First-principles data

Compound & Space group & Functional & Remark & Result \\
\hline
Ti2CuAl2 & I4mm & SevenNet-l3i5 (machine-learned potential) & - & cell volume V 149.0 Å³; number of atoms in the cell 10 \\
TaW2Si6 & Fmmm & GGA-PBEsol & - & conventional cell volume 492.7 Å³; number of formula units Z 4; volume per atom 13.69 Å³ \\
alpha-plumbic oxide & - & DFT-LDA & doubtful: it relaxed to a cell whose proportions differ from the given one's by over 8% & cell volume 156.9 Å³; number of atoms in the cell 12 \\
CdCaOTe & P63mc & SG4 & - & unit cell volume (8 atoms) 185.3 Å³ \\
PdSi2 & Fm-3m & DFT-LDA & - & unit cell volume 188.2 Å³; number of atoms in the cell 12; volume per atom 15.69 Å³ \\
thallium gallium selenide & I4/mcm & PBEsol+D3 & - & conventional cell volume (16 atoms) 401.9 Å³ \\
InZr4Ti & P2/m & HISS & - & unit cell volume (6 atoms) 132.8 Å³ \\
HfAl2ZnN4 & Pm & GGA-PBEsol & - & conventional cell volume (8 atoms) 94.73 Å³ \\
InAuS2 & Pnma & r²SCAN+rVV10 & - & unit cell volume 388.0 Å³; number of formula units Z 4 \\
3R-silver aluminium oxide & - & MACE-MPA-0 (machine-learned potential) & - & conventional cell volume (hexagonal axes, 12 atoms) 138.2 Å³; volume per atom 11.52 Å³ \\
Bi3Hg4Cs & P4/mmm & r²SCAN & - & cell volume 270.5 Å³; number of formula units Z 1; volume per atom 33.82 Å³ \\
Zr4N3 & Cmmm & PET-MAD-S 1.6 (machine-learned potential) & - & conventional cell volume 195.8 Å³; number of formula units Z 2 \\
AuCuY2 & Fm-3m & DFT-LDA & - & volume of the unit cell (16 atoms) 330.4 Å³ \\
GaAlBN3 & R3m & r²SCAN & - & cell volume V (hexagonal axes) 167.0 Å³; number of atoms in the cell 18 \\
Ga2Ni2ScCa & P-3m1 & HISS & - & conventional cell volume (6 atoms) 108.0 Å³ \\
AgSrBa2 & R3m & PET-MAD-S 1.6 (machine-learned potential) & - & cell volume V (hexagonal axes) 627.3 Å³; number of atoms in the cell 12 \\
Pt2Fe & Immm & r²SCAN & - & unit cell volume (6 atoms) 86.88 Å³ \\
Mo5V4 & I4/mmm & r²SCAN & - & conventional cell volume 260.6 Å³; number of atoms in the cell 18 \\
Cu2SiSe3 & Imm2 & optB88-vdW & - & unit cell volume 261.8 Å³; number of formula units Z 2; volume per atom 21.82 Å³ \\
CsTlCl3 & Fm-3m & rev-vdW-DF2 & - & conventional cell volume (40 atoms) 1376 Å³; volume per atom 34.41 Å³ \\
mercury(II) sulfide & Pnma & r²SCAN+D4 & - & cell volume V (Z = 4) 199.2 Å³ \\
LiCsCl2 & P4/nmm & SevenNet-0 (machine-learned potential) & - & volume of the conventional unit cell 235.0 Å³; number of atoms in the cell 8 \\
C6H12N2O4 & P-1 & HSE06+D3 & - & cell volume 193.9 Å³; number of formula units Z 1 \\
Al3Ga5Sb8 & Amm2 & PET-OMAD-S (machine-learned potential) & - & conventional cell volume 919.8 Å³; number of formula units Z 2 \\
CuRuTaMg & F-43m & MACE-MPA-0 (machine-learned potential) & - & cell volume V 243.8 Å³; number of formula units Z 4; volume per atom 15.24 Å³ \\
cobaltous iodide & I-43m & r²SCAN+U & - & unit cell volume (Z = 12) 1794 Å³; volume per atom 49.84 Å³ \\
Hg3TeSe2 & Cc & r²SCAN+rVV10 & - & volume of the conventional unit cell (Z = 4) 739.4 Å³ \\
NaMnSi2O6 & C2/c & PBE+U & - & conventional cell volume 442.8 Å³; number of formula units Z 4 \\
Cu2Pr2O5 & Pbam & r²SCAN & - & unit cell volume 219.2 Å³; number of atoms in the cell 18 \\
CuPt & P-6m2 & r²SCAN & - & cell volume V (2 atoms) 27.32 Å³; volume per atom 13.66 Å³ \\
VHgO3 & P-1 & r²SCAN & - & unit-cell volume (10 atoms) 147.6 Å³ \\
SnCa8GeP2 & I4/mmm & PET-OMat-S (machine-learned potential) & - & cell volume V 720.1 Å³; number of formula units Z 2; volume per atom 30.01 Å³ \\